Computed values

crystal; symmetry; system; functional; remark; result
Cr2Te3 (chromium(III) telluride); P-31c; -; r²SCAN; -; bulk modulus 45 GPa
Ag1 As1 Ga2 S2; P-4m2; -; HSEsol; -; calculated bandgap energy 1.25 eV
Al3 Hf1 Ni4; P4/mmm; Pb incorporated on the Al sublattice (Pb(Al)) (site 3 of 3), 1 in every 12 substituted; mBEEF; doubtful: it includes the strain energy of another functional's geometry; energy of substitution 2.66 eV
La2 Sb1 Te1; R-3m; -; SevenNet-l3i5 (machine-learned potential); without LO-TO splitting; ω_max(Γ) 126 1/cm
As1 Ba1 Mg1 Sb1 Sr1; Cmc21; -; r2SCAN+rVV10; -; "1D u_rms(Ba) at 298 K 0.107 angstrom; 1D u_rms(Sr) at 298 K 0.113 angstrom; 1D u_rms(Mg) at 298 K 0.112 angstrom; 1D u_rms(Sb) at 298 K 0.099 angstrom; 1D u_rms(As) at 298 K 0.105 angstrom"
C5H6MnN8; Fdd2; -; r2SCAN+rVV10 shifted to the HSE06 gap; -; "calculated absorption onset relative to the band gap 0.03 eV; direct-transition absorption onset at α = 10 × 10⁴ cm⁻¹ 4.08 eV; α_dir(589 nm) 0.00 per μm; maximum theoretical PV efficiency for a 0.5-micrometer-thick absorber (direct absorption only) 12.7 %"
Al1 Nb9 Sb3 Ti3; R3; -; linear response in r2SCAN; -; r2SCAN electron-phonon coupling strength 1.23
Ca1 Ge4 O9; C2; -; r²SCAN; -; formation enthalpy -2.06 eV atom⁻¹